r2SCAN predicts that In₂RhZr [Cmcm, no. 63] has a R at λ = 450 nm of 50 %, a R at λ = 550 nm of 59 %, a R at λ = 633 nm of 59 % and a R at λ = 650 nm of 60 %.

r2SCAN predicts that Nb3RuB7 [Cmcm] has a R at λ = 450 nm of 56 %, a R at λ = 550 nm of 63 %, a R at λ = 633 nm of 66 % and a R at λ = 650 nm of 66 %.

r2SCAN gives YB₂C [Pbam, no. 55] a R at λ = 450 nm of 28 %, a R at λ = 550 nm of 32 %, a R at λ = 633 nm of 40 % and a R at λ = 650 nm of 41 %.

r2SCAN gives PtPd₂RhGe₂ [Pmc2₁, no. 26] a R at λ = 450 nm of 49 %, a R at λ = 550 nm of 51 %, a R at λ = 633 nm of 54 % and a R at λ = 650 nm of 54 %.

r2SCAN gives PtRh₂Sc₅ [I4/mcm, no. 140] a R at λ = 450 nm of 47 %, a R at λ = 550 nm of 52 %, a R at λ = 633 nm of 54 % and a R at λ = 650 nm of 54 %.

r2SCAN gives GaRu₄Ti₃ [Pmmm, no. 47] a R at λ = 450 nm of 59 %, a R at λ = 550 nm of 58 %, a R at λ = 633 nm of 57 % and a R at λ = 650 nm of 57 %.

r2SCAN predicts that Sc8Ru2Ag [Imm2] has a R at λ = 450 nm of 49 %, a R at λ = 550 nm of 51 %, a R at λ = 633 nm of 51 % and a R at λ = 650 nm of 51 %.

r2SCAN predicts that AgRu₃Sc₄ [P4/mmm, no. 123] has a R at λ = 450 nm of 39 %, a R at λ = 550 nm of 46 %, a R at λ = 633 nm of 55 % and a R at λ = 650 nm of 56 %.

r2SCAN predicts that MoNi3 [Pmmn] has a R at λ = 450 nm of 70 %, a R at λ = 550 nm of 65 %, a R at λ = 633 nm of 65 % and a R at λ = 650 nm of 65 %.

r2SCAN predicts that Ni₃Sc₄C₅ [C2/m, no. 12] has a R at λ = 450 nm of 39 %, a R at λ = 550 nm of 42 %, a R at λ = 633 nm of 47 % and a R at λ = 650 nm of 47 %.

r2SCAN predicts that Ti₅SiSb₃ [P6₃/mcm, no. 193] has a R at λ = 450 nm of 45 %, a R at λ = 550 nm of 47 %, a R at λ = 633 nm of 48 % and a R at λ = 650 nm of 49 %.

r2SCAN predicts that RhGe4P4 [P1] has a R at λ = 450 nm of 45 %, a R at λ = 550 nm of 43 %, a R at λ = 633 nm of 36 % and a R at λ = 650 nm of 34 %.

r2SCAN+rVV10 gives Bi₄SnSc₅ [I4/m, no. 87] a R at λ = 450 nm of 46 %, a R at λ = 550 nm of 44 %, a R at λ = 633 nm of 44 % and a R at λ = 650 nm of 44 %.

r2SCAN predicts that Ga₂Ir₂BaB [P4/mmm, no. 123] has a R at λ = 450 nm of 41 %, a R at λ = 550 nm of 45 %, a R at λ = 633 nm of 46 % and a R at λ = 650 nm of 46 %.

r2SCAN predicts that BaZnIn3 [I-4m2] has a R at λ = 450 nm of 60 %, a R at λ = 550 nm of 58 %, a R at λ = 633 nm of 57 % and a R at λ = 650 nm of 58 %.

r2SCAN predicts that MoNbC [Fdd2, no. 43] has a R at λ = 450 nm of 52 %, a R at λ = 550 nm of 53 %, a R at λ = 633 nm of 54 % and a R at λ = 650 nm of 54 %.

r2SCAN gives MnZr₆Te₂ [P6̄2m, no. 189] a R at λ = 450 nm of 48 %, a R at λ = 550 nm of 54 %, a R at λ = 633 nm of 56 % and a R at λ = 650 nm of 55 %.

r2SCAN predicts that NiRhIr2 [I-4m2] has a R at λ = 450 nm of 75 %, a R at λ = 550 nm of 76 %, a R at λ = 633 nm of 76 % and a R at λ = 650 nm of 77 %.

r2SCAN predicts that LaZnAl3 [I4mm] has a R at λ = 450 nm of 59 %, a R at λ = 550 nm of 59 %, a R at λ = 633 nm of 58 % and a R at λ = 650 nm of 58 %.

r2SCAN gives TaRh6Be5 [Immm] a R at λ = 450 nm of 47 %, a R at λ = 550 nm of 50 %, a R at λ = 633 nm of 51 % and a R at λ = 650 nm of 51 %.

r2SCAN gives ZnPt₂RhSc₄ [R3̄m, no. 166] a R at λ = 450 nm of 27 %, a R at λ = 550 nm of 39 %, a R at λ = 633 nm of 53 % and a R at λ = 650 nm of 56 %.

r2SCAN predicts that Mg₂ScLa₃ [P4/mmm, no. 123] has a R at λ = 450 nm of 58 %, a R at λ = 550 nm of 59 %, a R at λ = 633 nm of 59 % and a R at λ = 650 nm of 59 %.

r2SCAN gives Pd₄LaSi₁₂ [Im3̄, no. 204] a R at λ = 450 nm of 57 %, a R at λ = 550 nm of 53 %, a R at λ = 633 nm of 53 % and a R at λ = 650 nm of 53 %.

r2SCAN gives Cu2NiSi [P4/mmm] a R at λ = 450 nm of 51 %, a R at λ = 550 nm of 52 %, a R at λ = 633 nm of 58 % and a R at λ = 650 nm of 57 %.